DFT results

Q: What does PBEsol+SOC give for D022 Al3Ti?
A: The N(E) within ~0.2 eV of E_F is 0.437 states/eV per atom.

Task: estimate the r2SCAN meta-GGA result for Br4Cu2KRb5 (space group C2/m) (fixed KRb5Au2Br4 cell).
Answer: theoretical minimum direct energy gap 2.553 eV

Task: estimate the r2SCAN meta-GGA result for B3Fe2 (space group P6_3/mmc).
Answer: slope of ln(magnetic moment) vs. ln(volume) 9.15 and bulk modulus 283 GPa

Q: What does r2SCAN+rVV10 give for amorphous Hf62Al27La11 oxide (remark: a learned potential made the glass; this method failed its lab check; its conductivities tend to be low)?
A: The Allen-Feldman thermal conductivity at 300 K is 0.813 W/(m·K) and the 300 K thermal diffusivity is 0.331 mm²/s.

Q: What does HSE06 hybrid DFT give for tetragonal Ga2AsP (112) [zincblende (110)] with a cubic CuBr (110) overlayer, coincidence cell 2 (remark: not checked against measurements)?
A: The VBM of CuBr relative to Ga2AsP is -0.30 eV and the CBM of CuBr relative to Ga2AsP is 0.12 eV.

Task: estimate the r2SCAN+rVV10 result for BrI5Rb2Th (space group I4mm).
Answer: theoretical energy gap 3.37 eV

Task: estimate the r2SCAN+U result for Ca12Co7FeO24 (space group P2).
Answer: V/N 11.2 Å³ per atom

Q: What does r2SCAN meta-GGA give for BiMg2Pd4Sn (space group R-3m)?
A: The n(Pd 4d) per atom summed over filled states is 9.5, the occupied Pd 4d band center relative to the Fermi level is -3.24 eV, the n(Sn 5s) per atom summed over filled states is 1.4, the occupied Sn 5s band center relative to the Fermi level is -8.33 eV, the n(Sn 5p) per atom summed over filled states is 3.1 and the occupied Sn 5p band center relative to the Fermi level is -3.77 eV.